Q: What does PBEsol give for Hf1 O6 Pb1 Sn1 Zr1 in Imm2?
A: The unit cell volume is 282.8 Å³, the number of atoms in the cell is 20 and the volume per atom is 14.14 Å³.

Task: estimate the r2SCAN result for Cu1 K1 S1 in Pnma.
Answer: unit cell volume 352.6 Å³ and number of atoms in the cell 12

Task: estimate the HSE06 result for Ga1 In1 Te4 Zn1 in I-4.
Answer: unit cell volume 455.6 Å³, number of formula units Z 2 and volume per atom 32.54 Å³

Task: estimate the LDA result for O2 Sn1 in P6_3/mmc.
Answer: unit cell volume (Z = 4) 340.1 Å³ and volume per atom 28.34 Å³

Q: What does r2SCAN give for O8 Si1 Sm2 W1 in I-4m2?
A: The unit cell volume is 337.7 Å³ and the number of formula units Z is 2.

Q: What does MACE-MPA-0 (machine-learned potential) give for Ag1 Al2 Pd6 in Fmmm?
A: The unit cell volume (36 atoms) is 549.5 Å³.

Task: estimate the PET-OMat-S (machine-learned potential) result for Cr1 N4 Ru2 Ta1 in R3m.
Answer: unit cell volume (hexagonal axes) 239.5 Å³, number of atoms in the cell 24 and volume per atom 9.979 Å³

Task: estimate the PET-MAD-S 1.6 (machine-learned potential) result for Au6 Ge1 Sr1 in R-3m.
Answer: unit cell volume (hexagonal axes, 24 atoms) 534.4 Å³ and volume per atom 22.27 Å³

Q: What does r2SCAN give for F8 K5 Tl1 in I-4?
A: The unit cell volume is 441.0 Å³ and the number of atoms in the cell is 28.

Task: estimate the PBEsol result for Ag1 In1 Ni1 in P6_3/mmc.
Answer: unit cell volume 96.52 Å³ and number of formula units Z 2

Q: What does rev-vdW-DF2 give for As1 Bi3 In4 in P-43m?
A: The unit cell volume (Z = 1) is 292.7 Å³.

Q: What does PBEsol give for Co1 Ni1 Pt1 Si6 in P3m1?
A: The unit cell volume (Z = 1) is 123.8 Å³.